Calculated properties

r2SCAN run on Mo2O (I41/amd) finished: spin polarization of the current (negative for minority spin) = 0.00 %, lowest Drude plasma frequency in any crystal direction = 3.86 eV, ħω_p (largest principal component) = 5.25 eV, ρλ figure of merit = 9.8 10⁻¹⁶ Ω m², ρ × λ (best axis) = 8.6 10⁻¹⁶ Ω m², product of bulk resistivity and mean free path along the least favourable axis = 13.6 10⁻¹⁶ Ω m²
r2SCAN run on L12-ordered AgAu3 finished: spin polarization of the current (negative for minority spin) = 0.00 %, lowest Drude plasma frequency in any crystal direction = 8.53 eV, ħω_p (largest principal component) = 8.53 eV, ρλ figure of merit = 9.6 10⁻¹⁶ Ω m², ρ × λ (best axis) = 9.6 10⁻¹⁶ Ω m², product of bulk resistivity and mean free path along the least favourable axis = 9.6 10⁻¹⁶ Ω m²